First-principles data

Ti3GeO8 (C222), holes
functional: HSE06 with spin–orbit coupling
maximum power factor per unit relaxation time (PF/τ) at room temperature: 14 ×10¹⁰ W/(m K² s)
maximum power factor per unit relaxation time (PF/τ) at 600 K: 37 ×10¹⁰ W/(m K² s)
maximum power factor per unit relaxation time (PF/τ) at 900 K: 54 ×10¹⁰ W/(m K² s)

KAl(CO3)(OH)2 (#63), n-type carriers
functional: r²SCAN with spin–orbit coupling
peak thermoelectric power factor per relaxation time at room temperature for a thermopower magnitude of 100 μV/K or more: 3.2 ×10¹⁰ W/(m K² s)
peak thermoelectric power factor per relaxation time at 600 K for a thermopower magnitude of 100 μV/K or more: 12 ×10¹⁰ W/(m K² s)

Y2Ge2O7 (#12), n-type carriers
functional: r²SCAN with spin–orbit coupling
maximum power factor per unit relaxation time (PF/τ) at room temperature: 2.8 ×10¹⁰ W/(m K² s)
maximum power factor per unit relaxation time (PF/τ) at 600 K: 7.7 ×10¹⁰ W/(m K² s)
maximum power factor per unit relaxation time (PF/τ) at 900 K: 14 ×10¹⁰ W/(m K² s)

hydrohalite (NaCl·2H2O), positive charge carriers (holes)
functional: HSE06 with spin–orbit coupling
remark: The holes are so heavy that they may hop rather than move in bands, which the calculation assumes
maximum power factor per unit relaxation time (PF/τ) at room temperature: 3.9 ×10¹⁰ W/(m K² s)
maximum power factor per unit relaxation time (PF/τ) at 600 K: 4.0 ×10¹⁰ W/(m K² s)
maximum power factor per unit relaxation time (PF/τ) at 900 K: 4.2 ×10¹⁰ W/(m K² s)

hexagonal Li3P (P63/mmc), electrons
functional: HSE06 with spin–orbit coupling
maximum power factor per unit relaxation time (PF/τ) at room temperature: 4.6 ×10¹⁰ W/(m K² s)
maximum power factor per unit relaxation time (PF/τ) at 600 K: 13 ×10¹⁰ W/(m K² s)
maximum power factor per unit relaxation time (PF/τ) at 900 K: 23 ×10¹⁰ W/(m K² s)

MoCaSr2O6 (#59), n-type carriers
functional: HSE06 with spin–orbit coupling
maximum power factor per unit relaxation time (PF/τ) at room temperature: 15 ×10¹⁰ W/(m K² s)
maximum power factor per unit relaxation time (PF/τ) at 600 K: 40 ×10¹⁰ W/(m K² s)
maximum power factor per unit relaxation time (PF/τ) at 900 K: 55 ×10¹⁰ W/(m K² s)

Rb3ScO6H6 (#167), n-type carriers
functional: HSE06 with spin–orbit coupling
maximum power factor per unit relaxation time (PF/τ) at room temperature: 3.0 ×10¹⁰ W/(m K² s)
maximum power factor per unit relaxation time (PF/τ) at 600 K: 8.1 ×10¹⁰ W/(m K² s)
maximum power factor per unit relaxation time (PF/τ) at 900 K: 15 ×10¹⁰ W/(m K² s)

CaGe3S4 (#63), positive charge carriers (holes)
functional: HSE06 with spin–orbit coupling
maximum power factor per unit relaxation time (PF/τ) at room temperature: 2.5 ×10¹⁰ W/(m K² s)
maximum power factor per unit relaxation time (PF/τ) at 600 K: 11 ×10¹⁰ W/(m K² s)
maximum power factor per unit relaxation time (PF/τ) at 900 K: 26 ×10¹⁰ W/(m K² s)